Computed values

r²SCAN+rVV10 gives Li3YAc2Se6 (space group C2/m) an electrons per atom (filled shells, Y 4d) of 1.8, an electrons per atom (filled shells, Ac 6d) of 1.9, an electrons per atom (filled shells, Ac 5f) of 0.5, a band centre from the valence band top (filled shells, Ac 5f) of -2.51 eV, an electrons per atom (filled shells, Se 4p) of 4.8 and a band centre from the valence band top (filled shells, Se 4p) of -1.80 eV.